Calculated properties

PET-OMat-S (machine-learned potential) predicts that orthorhombic GeSiZr4 [Imma] has a conventional cell volume of 480.0 Å³, a number of formula units Z of 4 and a volume per atom of 20.00 Å³. GGA-PBEsol gives trigonal Ag2CaS2 [P-3m1] a conventional cell volume (5 atoms) of 99.08 Å³ and a volume per atom of 19.82 Å³. r²SCAN predicts that rhombohedral C3Cr2N6 [R-3c] has a conventional cell volume (hexagonal axes, Z = 6) of 731.9 Å³ and a volume per atom of 11.09 Å³. MACE-MPA-0 (machine-learned potential) gives trigonal AsK2Pb2Sb [P3m1] a conventional cell volume of 221.9 Å³ and a number of formula units Z of 1.